| formula | symmetry | system | theory | remark | result |
|---|---|---|---|---|---|
| InAl3PAs3 | Pmm2 | under uniaxial strain of -2.4% in the [001] direction, other dimensions fixed | r2SCAN | - | strain energy per atom 4.769 meV/atom; uniaxial stress σ (positive in tension) -2.706 GPa |
| coesite (SiO2) | - | -0.5% equibiaxial strain in (010) | vdW-DF3-opt1 | - | strain energy per atom 0.436 meV/atom; half-trace of the in-plane stress tensor (compression negative) -1.095 GPa |
| In3GaP4 | Amm2 | +2.25% biaxial strain in the (001) plane, other dimensions held | PET-OMat-S (machine-learned potential) | - | strain energy per atom 10.37 meV/atom; half-trace of the in-plane stress tensor (compression negative) 2.790 GPa |
| VRuPtAu | Pmmm | +1.5% biaxial strain in the (100) plane | MACE-MPA-0 (machine-learned potential) | - | strain energy per atom 6.266 meV/atom; half-trace of the in-plane stress tensor (compression negative) 4.272 GPa |
| InAuAs2 | C2/m | +1.6% equibiaxial strain in (001) | PET-OMat-S (machine-learned potential) | - | strain energy per atom 3.344 meV/atom; half-trace of the in-plane stress tensor (compression negative) 1.383 GPa |
| VPO5 | P42/mbc | +2% uniaxial strain along [001] | vdW-DF3-opt1 | - | strain energy per atom 2.634 meV/atom; uniaxial stress σ (positive in tension) 3.486 GPa |
| LiNbO3-type LiTaO3 | - | +1.6% biaxial strain in (10-10), no Poisson relaxation | PBEsol | - | strain energy per atom 5.353 meV/atom; half-trace of the in-plane stress tensor (compression negative) 4.902 GPa |
| Sr2MgH6 | P-3m1 | uniaxially strained by +2% along [11-20] | mBEEF | - | strain energy per atom 1.100 meV/atom; uniaxial stress σ (positive in tension) 1.560 GPa |
| MgHfN2 | P3m1 | -1% biaxial strain in the (11-20) plane | PBEsol | - | strain energy per atom 2.951 meV/atom; half-trace of the in-plane stress tensor (compression negative) -3.902 GPa |
| Ba3MoO6 | C2/m | -0.75% equibiaxial strain in (001) | r2SCAN | - | strain energy per atom 0.628 meV/atom; half-trace of the in-plane stress tensor (compression negative) -0.802 GPa |
| B4P2AsSb | P-4m2 | -4.5% uniaxial strain along [001], other dimensions held | r2SCAN | - | strain energy per atom 26.54 meV/atom; uniaxial stress σ (positive in tension) -13.91 GPa |
| IrRhPt10 | C2/m | +4.5% equibiaxial strain in (001) | HSE06 | doubtful | strain energy per atom 27.82 meV/atom |
| BaSr2Mg3O6 | C2 | sheared by +3% between the [100] and [010] axes | rigid-ion Morse (force field) | - | strain energy per atom 0.995 meV/atom; τ 0.658 GPa |
| fergusonite GdNbO4 | - | +1% equibiaxial strain in (001) | SevenNet-0 (machine-learned potential) | - | strain energy per atom 1.018 meV/atom; half-trace of the in-plane stress tensor (compression negative) 1.170 GPa |
| Cu3Au-type TiPt3 | - | uniaxially strained by -2% along [111] | EAM (force field) | - | strain energy per atom 3.707 meV/atom; uniaxial stress σ (positive in tension) -3.934 GPa |
| BaIrGeO6 | P312 | +1% equibiaxial strain in (0001) | PBEsol | doubtful | strain energy per atom 2.086 meV/atom; half-trace of the in-plane stress tensor (compression negative) 2.512 GPa |